Calculated properties

We ran LAK on AlOSr3 (Pm-3m, #221) and found that its unit cell volume (Z = 1) is 140.2 Å³ and its volume per atom is 28.03 Å³. We ran r²SCAN on Cu2In2MgS5 (Cm, #8) and found that its volume of the conventional unit cell (Z = 2) is 429.8 Å³ and its volume per atom is 21.49 Å³. We ran r²SCAN+rVV10 on BrScSe (R3m, #160) and found that its conventional cell volume (hexagonal axes, Z = 3) is 242.5 Å³ and its volume per atom is 26.94 Å³. We ran SevenNet-0 (machine-learned potential) on AgSe (I4/m) and found that its conventional cell volume (Z = 8) is 432.2 Å³.